Calculated properties

Compound & Symmetry & Functional & Electrical resistivity of a square nanowire 8 nm wide at room temperature (r2SCAN) [μΩ cm] \\
\hline
hexagonal ScTiB4 & P6/mmm, #191 & r2SCAN meta-GGA & 18.1 \\
LiMgIrAl & F-43m & r2SCAN meta-GGA & 22.4 \\
RbY2H6 & I4/mmm & r2SCAN meta-GGA & 54.0 \\
orthorhombic ZrZnInAl & Pmmm, #47 & r2SCAN meta-GGA & 26.9 \\
hexagonal ScCuSn & P63mc, #186 & r2SCAN meta-GGA & 60.6 \\
1T-platinum ditelluride & - & r2SCAN meta-GGA & 63.1 \\